Computed values

## Na3TeO3F3 (space group #146)
r2SCAN meta-GGA results
cell volume (hexagonal axes, 30 atoms): 399.1 Å³